First-principles data

r²SCAN predicts that amorphous Al51Hf49 oxide (remark: a learned potential made the glass) has an ε(0) of 13.816.
r²SCAN predicts that Ba3MgPa2O9 (space group P-3m1) has an E_hull of 11 meV/atom, a cohesive energy of 6.56 eV per atom, a mass density of 7.20 g/cm^3 and a formation energy with SOC of -3.500 eV per atom.
HSE gives monoclinic C4H10BN3 (space group P21/c) a computed min. direct gap of 6.21 eV and a computed Eg^SOC of 6.12 eV.
r2SCAN+rVV10 predicts that monoclinic BiGeRbSe3 (space group P21/m) has a barycentre of the filled part of the Ge 4s band referenced to the valence band edge Ev of -7.24 eV, a Ge 4p electron count per atom (filled states) of 2.2, a Se 4p electron count per atom (filled states) of 4.6 and a barycentre of the filled part of the Se 4p band referenced to the valence band edge Ev of -2.29 eV.
r²SCAN gives NiV3S6 (space group P-1) a zz component of the Ni electric-field-gradient tensor in its principal axis system of 1.50 ×10²¹ V/m², an EFG asymmetry (Ni) of 0.36, a magnitude of the Ni quadrupole coupling constant of 5.89 MHz and a highest-frequency Ni NQR line of 3.01 MHz.
r2SCAN+rVV10 with HSE06 band edges predicts that orthorhombic PdSe2 (001) covered by orthorhombic Ba3P4 (110) has a hole barrier from Ba3P4 into PdSe2 of -0.01 eV.
SevenNet-0 (machine-learned potential) gives trigonal barium strontium niobium oxide (Ba3SrNb2O9) (space group P-3m1) (-1.5% biaxial strain in the (10-10) plane) (remark: without LO-TO splitting) a top zone-centre optical mode of 798 cm^-1.
r2SCAN with HSE06 band edges gives hydrogen in an interstitial position in inverse spinel magnesium gallate (space group P4122) (in the growth that favours it most) a defect formation energy with EF halfway between the VBM and CBM of 0.80 eV.
MACE-MPA-0 (machine-learned potential) gives orthorhombic YSi (yttrium monosilicide) (space group Cmcm) a heat of formation of -0.83 eV per atom.
r2SCAN+U predicts that Li2Cu2TeO6 (space group C2/m) has an average Li Bader charge of 0.91 e, an average Cu Bader charge of 1.18 e, an average Te Bader charge of 3.39 e and an average O Bader charge of -1.26 e.
r²SCAN gives hexagonal magnesium boride (Mg5B2) (space group P-6m2) a mean atomic volume of 16.7 Å³ per atom.
r²SCAN predicts that cubic intermetallic Pt6CuSn (space group Fm-3m) has a small-sphere absorption in water over the 400–700 nm range of 13 μm²/μm³ and a small-sphere absorption in water over the 700–1350 nm range of 3.7 μm²/μm³.
HSE gives monoclinic rubidium copper palladium selenide (RbCuPdSe5) (space group P21/m) a computed min. direct gap of 1.85 eV and a computed Eg^SOC of 1.77 eV.
OFR2 predicts that tetragonal scandium iridium silicide (ScIrSi3) (space group I4mm) has a mean atomic volume of 16.1 Å³ per atom.
AM05 gives cubic yttrium gallium chloride (YGaCl6) (space group Fm-3m) a Voigt–Reuss–Hill shear modulus of 20.75 GPa, an E_Hill of 53.50 GPa, a single-crystal elastic constant C11 of 100.8 GPa, a single-crystal elastic constant C12 of 13.05 GPa and a single-crystal elastic constant C44 of 11.90 GPa.
r2SCAN+rVV10 gives CdCl2/CdI2 bilayer an interfacial binding energy (Eb) of 8.81 meV/Å², an interface spacing of 3.61 Å and an interface dipole barrier of -0.0204 eV.
r2SCAN+D3(BJ) gives trigonal AsSI (arsenic sulfoiodide) (space group P3m1) (on the lattice of SbSI) a computed minimum direct band gap of 1.734 eV.
r²SCAN gives monoclinic lanthanum iridium oxide (La5Ir2O12) (space group C2/m) a shear modulus G of 54.4 GPa, a Young's modulus of 145 GPa, a Poisson ratio of 0.33, a mass density of 7.20 g/cm^3, a bulk modulus −V(∂P/∂V) of 139 GPa and a Ranganathan–Ostoja-Starzewski anisotropy index of 0.27.
r²SCAN gives rhombohedral intermetallic Nd3Pt2 (space group R-3) a mean atoms-in-molecules (AIM) basin volume for Nd of 23.1 Å³ and a mean atoms-in-molecules (AIM) basin volume for Pt of 31.6 Å³.
HSE12 gives the (110) facet of cubic PbSe2 (lead diselenide) (space group Pa-3) (7.6 Å film) (remark: doubtful) a WF of 5.04 eV.
r2SCAN+rVV10 predicts that P21/m PbTi3O7(100) on I41/amd TiO2(101) has an interfacial work of separation of 0.893 J/m2, a closest atomic contact across the interface of 1.89 Å and a potential step due to the interface dipole of -1.29 eV.
r²SCAN gives hexagonal intermetallic SrLaGa4 (space group P6/mmm) a mean atoms-in-molecules (AIM) basin volume for Sr of 21.1 Å³, a mean atoms-in-molecules (AIM) basin volume for La of 23.8 Å³ and a mean atoms-in-molecules (AIM) basin volume for Ga of 25.9 Å³.
HISS predicts that a (100) slab of BiLa2N (about 7 Å thick, with Y for the outermost La) has a computed bandgap energy of 0.00 eV.
r²SCAN gives monoclinic intermetallic V2Ni6Ir (space group C2/m) an interband contribution to ε2 at 3 eV of 20 and an interband contribution to ε2 at 5 eV of 6.2.
MACE-MPA-0+D3(BJ) (machine-learned potential) predicts that a two-dimensional structure of rhombohedral lead zinc telluride (PbZnTe2) (space group R3m) (1 layer) has an energy of cleavage of 0.32 J/m2.
r²SCAN predicts that L12 FeNi3 (space group Pm-3m) (-1% uniaxial strain along [110]) has a mass density of 8.918 g/cm^3, a mean distance to the closest neighbouring atom of 2.460 Å, a minimum first-shell distance around Fe of 2.460 Å, a first-shell Fe bond distance (max.) of 2.485 Å and a mean transverse strain ε_trans of 0.266 %.
r²SCAN gives tetragonal calcium iridium germanide (CaIr2Ge2) (space group P4/nmm) a zz component of the Ca electric-field-gradient tensor in its principal axis system of 0.79 ×10²¹ V/m², an EFG asymmetry (Ca) of 0.00, a magnitude of the Ca quadrupole coupling constant of 0.784 MHz and a highest-frequency Ca NQR line of 0.168 MHz.
r²SCAN gives monoclinic SrNb2O6 (strontium metaniobate) (space group C2/m) a second-order elastic constant C44 of 50.4 GPa, a second-order elastic constant C55 of 61.8 GPa, a second-order elastic constant C66 of 44.0 GPa, a second-order elastic constant C15 of 25.1 GPa, a second-order elastic constant C25 of 12.5 GPa and a second-order elastic constant C35 of -3.2 GPa.
r2SCAN+rVV10 gives the 121Sb Mössbauer spectrum of GaSb4Te7 (space group P-3m1) a site-averaged isomer shift δIS (rel. to InSb) of -5.88 mm/s.
r²SCAN predicts that TiFeCoGe (space group F-43m) has a real part of the dielectric function at 633 nm of 16 and an imaginary part of the dielectric constant at a wavelength of 633 nm of 17.
MS1 predicts that trigonal potassium lithium cadmium sulfide (KLiCdS2) (space group P3m1) has a mean atomic volume of 23.7 Å³ per atom.
r²SCAN gives orthorhombic intermetallic Mg8Au2In3 (space group Cmmm) a R at λ = 450 nm of 67 %, a R at λ = 550 nm of 70 %, a R at λ = 633 nm of 75 % and a R at λ = 650 nm of 75 %.